Simulation summary

| crystal | space group | functional | permittivity at 633 nm (ε1) | permittivity at 633 nm (ε2) |
|---|---|---|---|---|
| SrAuAl | P2_13 | r²SCAN | -5.7 | 18 |
| V2IrC | R-3m | r²SCAN | -4.6 | 33 |